crystal  symmetry  method  conventional cell volume [Å³]  number of atoms in the cell
Ti₅Co  P4/mmm, tetragonal  DFT-r2SCAN  95.38  6